* scandium monobromide in #166: r2SCAN+rVV10 (remark: the magnetic order is undecided) total magnetic moment 0.85 μB/formula unit
* Cd3BeS4 in I-42m: HSE total magnetic moment 0.00 μB/formula unit
* Cr2GaNaO4 in #160: r2SCAN+U (remark: the magnetic order is undecided) total magnetic moment 0.01 μB/formula unit
* BiSnCoSb in #6: GGA-PBEsol (remark: another spin order may be lower) total magnetic moment 1.14 μB/formula unit
* VTiZr2S8 in #164: r2SCAN+D3(BJ) (remark: another spin order may be lower) total magnetic moment 1.00 μB/formula unit
* OsBa2H6 in #225: r²SCAN total magnetic moment 0.00 μB/formula unit
* Zr6PdZn in Pm-3: r²SCAN (remark: the magnetic order is undecided) total magnetic moment 0.69 μB/formula unit
* Ba2HgTeO6 in R-3: r²SCAN total magnetic moment 0.00 μB/formula unit
* magnesium antimonate in #136: r²SCAN total magnetic moment 0.00 μB/formula unit
* ZrHf4Mg3N8 in #115: revTPSS total magnetic moment 0.00 μB/formula unit
* Mn2YNaO6 in #31: PBE+U (remark: another spin order may be lower) total magnetic moment 6.0 μB/formula unit
* W3Ti in #166: r²SCAN (remark: the magnetic order is undecided) total magnetic moment 0.00 μB/formula unit
* Co2La2GeSi in #99: HSE (remark: doubtful: it relaxed to a cell whose proportions differ from the given one's by over 8%; other calculations of this phase find no net moment) total magnetic moment 3.72 μB/formula unit
* MgCdO2 in R-3m: r2SCANh total magnetic moment 0.00 μB/formula unit
* NaSrFe2O6 in P4/mmm: r2SCAN+U total magnetic moment 8.16 μB/formula unit
* CuLiCl3 in #36: r2SCAN+D3(BJ) (remark: another spin order may be lower) total magnetic moment 1.0 μB/formula unit
* NaRbSiF6 in #216: GGA-PBE total magnetic moment 0.00 μB/formula unit
* RhLa2 in #62: GGA-PBE total magnetic moment 0.00 μB/formula unit
* Ru2SeS3 in #4: r²SCAN total magnetic moment 0.00 μB/formula unit
* Zn2MgN2 in #164: r2SCAN+rVV10 total magnetic moment 0.00 μB/formula unit
* AuCo3 in #221: LAK (remark: another spin order may be lower) total magnetic moment 5.76 μB/formula unit
* Ta2Sc3N6 in #12: r²SCAN total magnetic moment 0.00 μB/formula unit
* Fe4Co3Pt in Cmmm: PW91 (remark: another spin order may be lower) total magnetic moment 17.00 μB/formula unit
* CsAu3P6 in P2/m: r²SCAN total magnetic moment 0.00 μB/formula unit